SrCd2O3 in Immm, no. 71 / DFT (r2SCAN) / total magnetic moment 0.00 μB per formula unit
Rb2PtTeO5 in P21/m / DFT (r2SCAN) / net magnetic moment 0.00 μB per formula unit
Mg27Se26S in Fm-3m, no. 225 / r2SCANh / magnetic moment 0.00 μB/formula unit
Sc7Sn in Fm-3m / DFT (r2SCAN) / total spin moment 0.00 μB/formula unit
CuCo4Pd2Te12 in Cm / r2SCAN+rVV10 / net magnetic moment 0.00 μB per formula unit
Mn5Si3-type V5Si3 / DFT (r2SCAN) / magnetic moment 3.65 μB/formula unit
VOCl in Pmmn, no. 59 / r2SCAN+U+rVV10 / total spin moment 0.00 μB per formula unit
K2CoPdF6 in P4/m, no. 83 / r2SCAN+U / magnetic moment 0.00 μB/formula unit